{"compound": "In5SnBi2SbTe", "space_group": "P1", "method": "optB86b-vdW", "remark": "doubtful: it includes the strain energy of another functional's geometry", "alloy formation enthalpy from the P1 parent compounds In5SnSb3Te and In5SnBi3Te [meV atom⁻¹]": 0.576}